Calculations on NaZr2VF11 (C2/m) with r2SCAN+U yield a V/N of 14.5 A^3/atom.